Ta2WAu2 (I4/mmm, No. 139) by optB86b-vdW -> crystallographic density Dx 18.32 g/cc, E_hull (compound itself excluded from the hull) -24 meV atom⁻¹, N(EF) 0.50 per eV per atom